We ran r2SCAN meta-GGA on Ca4Ag2Au (R-3m) and found that its hyperbolic bandwidth is 0.00 eV and its interband ε_2 averaged over 800–2500 nm is 42.

We ran GGA-PBEsol on CdIn₂SiN₄ (I-42m) (at p = 5 GPa) and found that its softest optical mode frequency at q = 0 (negative if unstable) is 116.4 cm-1.